First-principles data

We ran HISS on Sc2SiTe [R3m, rhombohedral] and found that its cell volume (hexagonal axes, Z = 3) is 279.1 Å³.

When LaYTiO5 [P2_1/m, monoclinic] is calculated with r2SCAN, the cell volume is 462.1 Å³, the number of formula units Z is 4 and the volume per atom is 14.44 Å³.

When As2SSe2 [R-3m, rhombohedral] is calculated with LDA, the cell volume (hexagonal axes) is 314.0 Å³ and the number of formula units Z is 3.

When InAl3P2Sb2 [Cm] is calculated with LDA, the cell volume (16 atoms) is 402.4 Å³ and the volume per atom is 25.15 Å³.